Simulation summary

- La2GeI2 (R-3m): r2SCAN+rVV10 one-dimensional rms displacement of La atoms at 298 K 0.093 Å, one-dimensional rms displacement of Ge atoms at 298 K 0.095 Å, one-dimensional rms displacement of I atoms at 298 K 0.119 Å